Calculated properties

Ba3PtSe2 (Immm) by r²SCAN+rVV10 => shear modulus 22.5 GPa, Young's modulus 57.1 GPa, Poisson ratio 0.27, density 6.10 g/cm³, hydrostatic bulk modulus 40.9 GPa, universal anisotropy index 1.2